Calculated properties

| compound | symmetry | functional | remark | magnetic moment [μB/formula unit] |
|---|---|---|---|---|
| CaBi2SnO8 | P2 | r²SCAN | - | 0.00 |
| hexagonal perovskite rubidium cobalt trichloride | - | HISS | other calculations of this phase find no net moment | 3.0 |
| Sc3VO6 | Ibca | r²SCAN+U | the magnetic order is undecided | 0.00 |
| tetragonal CaRu2Al2B | P4/mmm | r²SCAN+rVV10 | - | 0.00 |
| orthorhombic NaMnF3 (sodium manganese trifluoride) | Imma | r²SCAN | - | 0.00 |
| trigonal K3TlNp2O9 | P-3m1 | r²SCAN | - | 0.00 |
| Cs3NdSb2O6 | P-3m1 | r²SCAN | 4f moments left out | 0.00 |
| monoclinic (NH4)2S5 | P2_1/c | r²SCAN+rVV10 | - | 0.00 |
| cubic PaAu2In | Fm-3m | r²SCAN | - | 0.00 |
| triclinic V2Te2O7F2 | P-1 | r²SCAN+U+rVV10 | - | 2.00 |
| A15 niobium-germanium | - | r²SCAN | the magnetic order is undecided | 0.51 |
| monoclinic Rb2YReN4 | Pc | r²SCAN | - | 0.00 |